Calculations on half-Heusler LiMgBi in F-43m with r²SCAN yield a volume of the conventional unit cell (Z = 4) of 310.9 Å³.